* tetragonal Ti5O4 (I4/m, #87): DFT (r2SCAN) total magnetic moment 0.00 μB per formula unit
* trigonal Hf3Pt2CuInGe2 (P3m1, #156): DFT (r2SCAN) net magnetic moment 0.00 μB/formula unit
* KInMo2O8 (R-3): DFT (r2SCAN) net magnetic moment 0.00 μB per formula unit
* ThRh3 (Pm-3m): DFT (PBEsol) magnetic moment per formula unit 0.00 μB
* alpha-TiNI (Pmmn): vdW-DF3-opt2 total magnetic moment per formula unit 0.00 μB
* trigonal BiTe2 (P-3m1, #164): DFT (r2SCAN) net magnetic moment 0.00 μB/formula unit
* rhombohedral ScInTe2 (R-3m, #166): r2SCAN+rVV10 magnetic moment 0.00 μB/formula unit
* orthorhombic Sc2TiCo3 (Cmmm, #65): DFT (r2SCAN) magnetic moment 1.3 μB/formula unit
* Li4CuAgGe2 (I-42d): r2SCAN+rVV10 net moment per formula unit 0.00 μB
* orthorhombic Ba2Sr2Sn3O10 (Cmce, #64): r2SCAN+rVV10 net moment 0.00 μB per formula unit
* trigonal K2TeSe (P31m, #157): HSE06+D3 magnetic moment per formula unit 0.00 μB
* orthorhombic SrEuHf2O6 (Cmmm, #65): DFT (r2SCAN) (remark: the magnetic order is undecided) total magnetic moment 0.00 μB per formula unit
* monoclinic Zn5Te3Se2 (C2, #5): r2SCAN+rVV10 net magnetic moment per formula unit 0.00 μB
* V5Ni2Ru (P4/mmm): DFT (r2SCAN) total spin moment per formula unit 0.00 μB
* orthorhombic SrNd2BeO5 (Pna21, #33): DFT (r2SCAN) (remark: 4f moments left out) total magnetic moment 0.00 μB per formula unit
* triclinic YbTa4Ge4 (P-1, #2): DFT (r2SCAN) magnetic moment per formula unit 0.00 μB
* triclinic SrAlSi5O2N7 (P1, #1): r2SCAN+rVV10 magnetic moment 0.00 μB/formula unit
* orthorhombic MnNiCl4 (Cmmm, #65): revPBE (remark: another spin order may be lower) magnetic moment 3.0 μB/formula unit
* orthorhombic Cs3Li2GeAsP2 (C222, #21): rev-vdW-DF2 total spin moment 0.00 μB/formula unit
* rhombohedral Pb2YUS6 (R3, #146): r2SCAN+rVV10 net magnetic moment 0.00 μB/formula unit
* NaVSi2O6 (C2/c): DFT-LDA net moment 2.0 μB per formula unit
* monoclinic LaPO (P21/m, #11): DFT (r2SCAN) total magnetic moment 0.00 μB/formula unit
* C16H12I2MnN8 (C2/c): r2SCAN+rVV10 net moment per formula unit 5.00 μB
* Ti47MoIn16 (Cm): DFT (r2SCAN) total spin moment 2.24 μB/formula unit
* tetragonal Sr3CaMn2FeO10 (I4mm, #107): r2SCAN+U net moment 10.00 μB/formula unit
* orthorhombic Rb2MoF6 (Cmc21, #36): r2SCAN+U (remark: the magnetic order is undecided) magnetic moment 2.00 μB per formula unit
* trigonal Mg2RuH6 (P-3, #147): DFT (r2SCAN) magnetic moment per formula unit 0.00 μB
* trigonal Mo2VSnSe8 (P3m1, #156): TM (remark: another spin order may be lower) net magnetic moment 1.13 μB per formula unit
* tetragonal Mg4CdSeS4 (I-4, #82): DFT (r2SCAN) magnetic moment per formula unit 0.00 μB
* hexagonal LuCu4In (P63mc, #186): DFT (r2SCAN) net moment 0.00 μB per formula unit
* tetragonal CsLiBa2TiNb2O10 (P4/nmm, #129): DFT (r2SCAN) total magnetic moment 0.00 μB/formula unit
* cubic Be3Sc2Hf3O12 (Ia-3d, #230): DFT (r2SCAN) total spin moment 0.00 μB/formula unit